{"formula": "intermetallic MgRhPtIn", "sg": "#216", "xc": "r2SCAN meta-GGA", "ε″ (interband, 3 eV)": 12, "ε″ (interband, 5 eV)": 6.4}
{"formula": "intermetallic Ir6GaAl5", "sg": "#65", "xc": "r2SCAN meta-GGA", "ε″ (interband, 3 eV)": 11, "ε″ (interband, 5 eV)": 8.1}
{"formula": "OsSi2", "sg": "C2/m", "xc": "r2SCAN meta-GGA", "ε″ (interband, 3 eV)": 13, "ε″ (interband, 5 eV)": 20}
{"formula": "Sb2Se", "sg": "#11", "xc": "r2SCAN+rVV10", "ε″ (interband, 0.5 eV)": 11, "ε″ (interband, 0.75 eV)": 17, "ε″ (interband, 1 eV)": 18, "ε″ (interband, 1.25 eV)": 19, "ε″ (interband, 1.5 eV)": 22, "ε″ (interband, 2 eV)": 23}
{"formula": "Rb3Ag2PbCl9 (rubidium silver lead chloride)", "sg": "#164", "xc": "r2SCAN+rVV10", "ε″ (interband, 0.5 eV)": 13, "ε″ (interband, 0.75 eV)": 8.3, "ε″ (interband, 1 eV)": 5.8, "ε″ (interband, 1.25 eV)": 2.4, "ε″ (interband, 1.5 eV)": 2.8, "ε″ (interband, 2 eV)": 1.2}
{"formula": "Ba3PtAs4 (barium platinum arsenide)", "sg": "#71", "xc": "r2SCAN+rVV10", "ε″ (interband, 3 eV)": 13, "ε″ (interband, 5 eV)": 6.8}
{"formula": "intermetallic Nb5Rh4Pd", "sg": "#123", "xc": "r2SCAN meta-GGA", "ε″ (interband, 0.5 eV)": 72, "ε″ (interband, 0.75 eV)": 39, "ε″ (interband, 1 eV)": 30, "ε″ (interband, 1.25 eV)": 27, "ε″ (interband, 1.5 eV)": 29, "ε″ (interband, 2 eV)": 32}
{"formula": "intermetallic CaTiPt2Al", "sg": "#119", "xc": "r2SCAN meta-GGA", "ε″ (interband, 3 eV)": 12, "ε″ (interband, 5 eV)": 8.2}
{"formula": "Zr6AgAu", "sg": "I4/mmm", "xc": "r2SCAN meta-GGA", "ε″ (interband, 0.5 eV)": 80, "ε″ (interband, 0.75 eV)": 54, "ε″ (interband, 1 eV)": 45, "ε″ (interband, 1.25 eV)": 42, "ε″ (interband, 1.5 eV)": 35, "ε″ (interband, 2 eV)": 26}
{"formula": "Y2InAs (yttrium indium arsenide)", "sg": "#63", "xc": "r2SCAN+rVV10", "ε″ (interband, 0.5 eV)": 17, "ε″ (interband, 0.75 eV)": 6.9, "ε″ (interband, 1 eV)": 7.4, "ε″ (interband, 1.25 eV)": 9.0, "ε″ (interband, 1.5 eV)": 9.9, "ε″ (interband, 2 eV)": 13}
{"formula": "intermetallic La3AcRu", "sg": "#12", "xc": "r2SCAN meta-GGA", "ε″ (interband, 3 eV)": 11, "ε″ (interband, 5 eV)": 5.5}
{"formula": "Y6Bi3As2Te", "sg": "C2/m", "xc": "r2SCAN+rVV10", "ε″ (interband, 0.5 eV)": 1.1, "ε″ (interband, 0.75 eV)": 0.79, "ε″ (interband, 1 eV)": 3.3, "ε″ (interband, 1.25 eV)": 7.1, "ε″ (interband, 1.5 eV)": 8.8, "ε″ (interband, 2 eV)": 10}
{"formula": "Ra2LaIrO6 (radium lanthanum iridium oxide)", "sg": "#225", "xc": "r2SCAN meta-GGA", "ε″ (interband, 3 eV)": 1.4, "ε″ (interband, 5 eV)": 0.75}
{"formula": "ordered Y3CTe0.5S1.5", "sg": "#12", "xc": "r2SCAN meta-GGA", "ε″ (interband, 0.5 eV)": 14, "ε″ (interband, 0.75 eV)": 7.2, "ε″ (interband, 1 eV)": 8.6, "ε″ (interband, 1.25 eV)": 6.7, "ε″ (interband, 1.5 eV)": 3.4, "ε″ (interband, 2 eV)": 4.8}
{"formula": "intermetallic Ca4RhAu", "sg": "#123", "xc": "r2SCAN meta-GGA", "ε″ (interband, 0.5 eV)": 22, "ε″ (interband, 0.75 eV)": 28, "ε″ (interband, 1 eV)": 31, "ε″ (interband, 1.25 eV)": 31, "ε″ (interband, 1.5 eV)": 27, "ε″ (interband, 2 eV)": 14}
{"formula": "intermetallic SrAg3Au2", "sg": "#191", "xc": "r2SCAN meta-GGA", "ε″ (interband, 0.5 eV)": 16, "ε″ (interband, 0.75 eV)": 10, "ε″ (interband, 1 eV)": 9.2, "ε″ (interband, 1.25 eV)": 8.9, "ε″ (interband, 1.5 eV)": 9.9, "ε″ (interband, 2 eV)": 11}
{"formula": "Y2Ni2Pd", "sg": "Immm", "xc": "r2SCAN meta-GGA", "ε″ (interband, 3 eV)": 13, "ε″ (interband, 5 eV)": 6.0}
{"formula": "intermetallic Sr2AgSn", "sg": "#123", "xc": "r2SCAN meta-GGA", "ε″ (interband, 0.5 eV)": 13, "ε″ (interband, 0.75 eV)": 29, "ε″ (interband, 1 eV)": 34, "ε″ (interband, 1.25 eV)": 27, "ε″ (interband, 1.5 eV)": 19, "ε″ (interband, 2 eV)": 9.7}
{"formula": "La2AlSi2 (lanthanum aluminum silicide)", "sg": "#55", "xc": "r2SCAN meta-GGA", "ε″ (interband, 3 eV)": 14, "ε″ (interband, 5 eV)": 8.4}
{"formula": "intermetallic Rh3ZnIn3", "sg": "#166", "xc": "r2SCAN meta-GGA", "ε″ (interband, 0.5 eV)": 69, "ε″ (interband, 0.75 eV)": 63, "ε″ (interband, 1 eV)": 31, "ε″ (interband, 1.25 eV)": 22, "ε″ (interband, 1.5 eV)": 25, "ε″ (interband, 2 eV)": 18}
{"formula": "LaMg4", "sg": "I4/m", "xc": "r2SCAN meta-GGA", "ε″ (interband, 0.5 eV)": 57, "ε″ (interband, 0.75 eV)": 67, "ε″ (interband, 1 eV)": 61, "ε″ (interband, 1.25 eV)": 35, "ε″ (interband, 1.5 eV)": 31, "ε″ (interband, 2 eV)": 23}
{"formula": "intermetallic BaPdZn6", "sg": "#123", "xc": "r2SCAN meta-GGA", "ε″ (interband, 3 eV)": 6.8, "ε″ (interband, 5 eV)": 3.3}
{"formula": "intermetallic Mg5AgZn2", "sg": "#140", "xc": "r2SCAN meta-GGA", "ε″ (interband, 3 eV)": 4.3, "ε″ (interband, 5 eV)": 1.0}
{"formula": "intermetallic TaRuRhIn", "sg": "#216", "xc": "r2SCAN meta-GGA", "ε″ (interband, 3 eV)": 29, "ε″ (interband, 5 eV)": 12}